Calculated properties

formula  space group  case  method  remark  result
monoclinic SrNiSb  C2/m, monoclinic  -  r2SCAN+rVV10  -  energy of formation -0.7 eV/atom
monoclinic BaSrTaNbO7  Cm, monoclinic  -  r2SCAN  -  energy of formation -3.3 eV/atom
orthorhombic BaCuTe2O7  Ama2, orthorhombic  300 K  r2SCAN  -  lattice thermal conductivity 4.4 W/(m K); isotopically pure lattice thermal conductivity 4.4 W/(m K); lattice thermal conductivity in 100 nm grains 3.1 W/(m K); lattice thermal diffusivity 1.9 mm²/s; isochoric heat capacity 2.29 MJ/(m³ K); heat capacity weighted anharmonic linewidth percent of frequency 2.0
rock-salt MgO(100)/chalcopyrite CuAlTe2(001) stack  -  -  r2SCAN+rVV10 with HSE06 band edges  -  valence offset (film less substrate) -0.663 eV; conduction offset (film less substrate) 3.92 eV
cubic perovskite SrSiO3  -  chlorine replacing oxygen  DD-RSH-CAM  -  transition level above valence band (+1/0) 5.79 eV; transition level below conduction band (+1/0) 0.35 eV
tetragonal BaAg2Si2  I4/mmm, tetragonal  (110) plane strained biaxially by +2%  HISS  without LO-TO splitting  top optical phonon 380 cm-1
trigonal AlGeTe3  P-31m, trigonal  conduction electrons  HSE06 with spin–orbit coupling  -  Seebeck coefficient at 300 K (doping 1e+18 per cm³) -459 μV/K; Seebeck coefficient at 300 K (doping 1e+19 per cm³) -282 μV/K; Seebeck coefficient at 300 K (doping 1e+20 per cm³) -171 μV/K; Seebeck coefficient at 300 K (doping 1e+21 per cm³) -59 μV/K
SiP2O7  P63/m  -  r2SCAN  -  bulk over shear modulus 1.27; longitudinal sound speed 8.18 km/s; transverse sound speed 5.07 km/s; mean sound speed 5.59 km/s; Debye temperature 735 K; minimum lattice thermal conductivity 2.0 W/(m K)